| Compound | Symmetry | System | Method | Remark | Result |
|---|---|---|---|---|---|
| TiVMo₁₄ intermetallic | Cmmm, orthorhombic | - | r2SCAN | - | volume-normalized absorption cross section of a small nanosphere in water (400–700 nm) 9.6 μm²/μm³; volume-normalized absorption cross section of a small nanosphere in water (700–1350 nm) 3.8 μm²/μm³ |
| Rb3(B12H12)Br | R-3m | - | r2SCAN | - | formation energy -0.5 eV/atom |
| sodium bismuth indium selenide Na₂BiInSe₄ | P2/m, monoclinic | - | r2SCAN+rVV10 | - | average QTAIM atomic volume of Na 9.7 Å3; average QTAIM atomic volume of Bi 22.8 Å3; average QTAIM atomic volume of In 17.1 Å3; average QTAIM atomic volume of Se 35.4 Å3 |
| barium neodymium beryllium oxide BaNd₂BeO₅ | P2₁/c, monoclinic | - | HSE06 | 4f levels left out | calculated minimum direct band gap 5.41 eV |
| Sc₄Mg₃Bi intermetallic | C2/m, monoclinic | - | r2SCAN | - | shear modulus of elasticity 26.5 GPa; tensile modulus 68.4 GPa; Poisson ratio 0.29; mass density 4.09 g cm⁻³; B 53.8 GPa; Ranganathan–Ostoja-Starzewski anisotropy index 2.8 |
| Cs₂Sb₄O₇ | P1̄, triclinic | Mössbauer hyperfine parameters of 121Sb | r2SCAN | - | ⟨δ⟩ relative to InSb -2.06 mm/s |
| NbSeCl₃ | P2/c, monoclinic | - | HSE06 + SOC | - | intrinsic thermopower along the second most conductive direction at 900 K 236 μV/K; undoped Seebeck coefficient along the third-best conducting direction at 900 K 392 μV/K |
| Mg2Ti3VS8 | Cm | - | r2SCAN | - | magnetic polarization J 0.21 T; spin polarization of the density of states at the Fermi level 100 % |
| tantalum vanadium sulfide Ta₂VS₆ | C2/m, monoclinic | - | r2SCAN+rVV10 | - | unsigned on-site spin magnetic moment (V, w/ SOC) 1.77 μB |
| Ni₇Pd₃ intermetallic | C2/m, monoclinic | - | r2SCAN + SOC | - | spin-only saturation magnetization μ₀M_s 0.66 T |
| CsRbH2 | R3m | - | HSE06 | - | B0 11 GPa |
| Zn₄HgSe₂Te₃ | R3m, rhombohedral | +1.2% uniaxial strain along [11-20] | r2SCAN | - | lowest zone-centre optic mode frequency (negative when imaginary) 18.35 cm-1 |